First-principles data

Au6Pd2Cr [C2/m] by PBEsol+DMFT => largest lasting moment of a d shell in the paramagnet 4.378 μB, largest instantaneous moment of a d shell 4.455 μB
IrCo3Ag4Te8 [R-3m], (0001)-plane biaxial strain: -3%, cell clamped out of plane by PBEsol+DMFT => largest lasting moment of a d shell in the paramagnet 0.170 μB, largest instantaneous moment of a d shell 1.302 μB, mass enhancement of the quasiparticles 1.178
CuY2O4 [Cmce], (110) facet, film thickness 9.8 Å by PBEsol+DMFT => largest lasting moment of a d shell in the paramagnet 0.107 μB, largest instantaneous moment of a d shell 0.888 μB
Fe2NiSi [Imm2] by PBEsol+DMFT => largest lasting moment of a d shell in the paramagnet 2.339 μB, largest instantaneous moment of a d shell 2.601 μB
Mn6MoTi5 [Immm] by PBEsol+DMFT => largest lasting moment of a d shell in the paramagnet 0.320 μB, largest instantaneous moment of a d shell 1.925 μB, mass enhancement of the quasiparticles 1.354
FeRuSrO6 [P312], Os_Fe, substituted fraction x = 1/6 by PBEsol+DMFT => largest lasting moment of a d shell in the paramagnet 2.912 μB, largest instantaneous moment of a d shell 3.153 μB
Al2Ir2FeMnTi2 [P-4m2] by PBEsol+DMFT => largest lasting moment of a d shell in the paramagnet 1.064 μB, largest instantaneous moment of a d shell 2.092 μB, mass enhancement of the quasiparticles 1.752
AuNb2C [P6_3/mmc], (11-20)-plane biaxial strain: +3%, cell clamped out of plane by PBEsol+DMFT => largest lasting moment of a d shell in the paramagnet 0.084 μB, largest instantaneous moment of a d shell 1.701 μB, mass enhancement of the quasiparticles 1.082
MnFeCoNi [I-4m2] by PBEsol+DMFT => largest lasting moment of a d shell in the paramagnet 1.963 μB, largest instantaneous moment of a d shell 2.704 μB
Au2Pd4PtNi [I4/mmm] by PBEsol+DMFT => largest lasting moment of a d shell in the paramagnet 0.720 μB, largest instantaneous moment of a d shell 1.048 μB
B20 cobalt monosilicide by PBEsol+DMFT => largest lasting moment of a d shell in the paramagnet 0.071 μB, largest instantaneous moment of a d shell 1.314 μB
AgCuS3 [C2] by PBEsol+DMFT => largest lasting moment of a d shell in the paramagnet 0.013 μB, largest instantaneous moment of a d shell 0.345 μB, mass enhancement of the quasiparticles 1.001